DFT results

[PBEsol] V4CrMo3 in Fmmm: cell volume (Z = 4) = 434.8 Å³
[rVV10] SnSb2Te4 in R-3m: unit cell volume (hexagonal axes, Z = 3) = 719.9 Å³, volume per atom = 34.28 Å³
[LDA] Al4PAs2Sb in R3m: unit cell volume (hexagonal axes) = 563.1 Å³, number of formula units Z = 3, volume per atom = 23.46 Å³
[r²SCAN] Ag3Al5 in Cm: volume of the conventional unit cell (Z = 2) = 261.4 Å³, volume per atom = 16.34 Å³
[PET-MAD-S 1.6 (machine-learned potential)] TaNbC2 in P-6m2: unit cell volume = 52.35 Å³, number of formula units Z = 1, volume per atom = 13.09 Å³
[MACE-MPA-0+D3(BJ) (machine-learned potential)] C22H18N4O6S2 in P2_1/c: unit cell volume (104 atoms) = 1094 Å³, volume per atom = 10.52 Å³
[r²SCAN] SrTaAsS in P6_3mc: volume of the conventional unit cell (8 atoms) = 168.2 Å³
[r²SCAN] Ca8La in I4/mmm: unit cell volume (Z = 2) = 771.7 Å³
[PBE] CoNi2Si6 in P-3m1: cell volume (9 atoms) = 118.0 Å³
[PBEsol] B8P6SbAs in Amm2 (remark: doubtful: it relaxed to a cell whose proportions differ from the given one's by over 8%): unit cell volume (32 atoms) = 399.1 Å³
[PET-OMAD-S+D3(BJ) (machine-learned potential)] RuO4 in C2/c: unit cell volume (20 atoms) = 297.0 Å³
[r²SCAN] LiCa2NSe in C2/m: unit cell volume (Z = 2) = 185.3 Å³